DFT results

Crystal, Symmetry, System, experimental value, Functional, Remark, Result
La4BiSb2N2, C2/m, -, -, r2SCAN+rVV10, -, wavelength (dip in reflectance) 440 nm; reflectance (dip in reflectance) 36 %
rock-salt gallium(III) arsenide, "Fm-3m, #225", cell parameters taken from GaP, "unstrained GaAs (cubic, F-43m): bulk modulus = 75 GPa", PET-MAD-S 1.6 (machine-learned potential), -, bulk modulus 147 GPa
C7H5NdO7S, "P-1, #2", -, -, r2SCAN+rVV10, -, field gradient Vzz (S) -3.80 ×10²¹ V/m²; field gradient's asymmetry (S) 0.59; quadrupole coupling size (S) 6.38 MHz; highest NQR line (S) 3.37 MHz
half-Heusler HfCoBi, "F-43m, #216", -, -, r2SCAN, signs depend on the cell's orientation, piezoelectric stress coefficient (e14) -0.65 C/m²
Cr4Al23, P63/mmc, -, -, r2SCAN, -, lowest optical phonon at the zone centre (negative if imaginary) 72.57 cm⁻¹
2H-TaSe2, P63/mmc, -, -, r2SCAN, -, formation energy -0.9 eV/atom
Cs2CuHgCl6, "I4/mmm, #139", -, -, HSE06, -, sizes of the largest moments within atomic spheres (Cu) 0.63 μB
BaCo(CO3)2, "P-1, #2", -, -, HSE06, -, sizes of the largest moments within atomic spheres (Co) 2.65 μB
C4Te6, P21/c, -, -, rVV10, -, volume 28 Å³/atom
Y4CuTeSe2, "P2/m, #10", -, -, r2SCAN+rVV10, -, mean Bader basin volume (Y) 16.6 Å³; mean Bader basin volume (Cu) 31.3 Å³; mean Bader basin volume (Te) 37.8 Å³; mean Bader basin volume (Se) 32.2 Å³
Co2FeAl (111) with a MnIr (110) overlayer, -, -, -, r2SCAN+rVV10, -, work of separation 4.24 J/m²; shortest distance across 2.26 Å; contact potential 0.86 eV
MgSb2O2(PO4)2, P1, -, -, r2SCAN, -, elastic constant (C45) 1.3 GPa; elastic constant (C46) 9.2 GPa; elastic constant (C56) 12.5 GPa